Calculated properties

formula  symmetry  functional  volume of the unit cell [Å³]  number of formula units Z  volume per atom [Å³]
B4P3Bi  I-42m  SOGGA11  211.2  2  13.20